Task: estimate the PBEsol+DMFT result for ScNbBi in Fmmm.
Answer: Sommerfeld coefficient γ 5.130 mJ/(mol K²)

Q: What does PBEsol+DMFT give for intermetallic CoNiPt6 in I4/mmm?
A: The Sommerfeld coefficient γ is 110.32 mJ/(mol K²).

Task: estimate the PBEsol+DMFT result for CoNi2Ga in P4/mmm (-3% uniaxial strain along [001]).
Answer: Sommerfeld coefficient γ 67.84 mJ/(mol K²)

Q: What does PBEsol+DMFT give for Zr6RuSi2 (zirconium ruthenium silicide) in P-62m?
A: The Sommerfeld coefficient γ is 24.687 mJ/(mol K²).

Task: estimate the PBEsol+DMFT result for MnFeB8 (manganese iron boride) in P2/m.
Answer: Sommerfeld coefficient γ 15.58 mJ/(mol K²)

Q: What does PBEsol+DMFT give for V4Ni2P3 (vanadium nickel phosphide) in Amm2?
A: The Sommerfeld coefficient γ is 25.038 mJ/(mol K²).

Task: estimate the PBEsol+DMFT result for BaRuIrAs2 (barium ruthenium iridium arsenide) in I-4m2.
Answer: Sommerfeld coefficient γ 5.750 mJ/(mol K²)

Task: estimate the PBEsol+DMFT result for CaFeIrP2 (calcium iron iridium phosphide) in I-4m2.
Answer: Sommerfeld coefficient γ 5.880 mJ/(mol K²)

Q: What does PBEsol+DMFT give for VWC2 in Imm2?
A: The Sommerfeld coefficient γ is 10.152 mJ/(mol K²).

Q: What does PBEsol+DMFT give for ZrVS4 (zirconium vanadium sulfide) in Cm?
A: The Sommerfeld coefficient γ is 32.334 mJ/(mol K²).

Q: What does PBEsol+DMFT give for Ni3Pd in Pm-3m (on the lattice of Ni3Fe)?
A: The Sommerfeld coefficient γ is 76.00 mJ/(mol K²).

Task: estimate the PBEsol+DMFT result for intermetallic CoIr3 in Pm-3m.
Answer: Sommerfeld coefficient γ 16.864 mJ/(mol K²)

Q: What does PBEsol+DMFT give for intermetallic LaFe in Cmcm (in the unit cell of LaPd)?
A: The Sommerfeld coefficient γ is 35.04 mJ/(mol K²).

Task: estimate the PBEsol+DMFT result for intermetallic Co2NiCu2 in I4mm.
Answer: Sommerfeld coefficient γ 91.05 mJ/(mol K²)

Task: estimate the PBEsol+DMFT result for CoNi2Rh3Al6 in Pm.
Answer: Sommerfeld coefficient γ 17.95 mJ/(mol K²)

Task: estimate the PBEsol+DMFT result for a (001) slab of Ti4CSb2 in I4/mmm (film 14.0 angstroms in thickness).
Answer: Sommerfeld coefficient γ 21.413 mJ/(mol K²)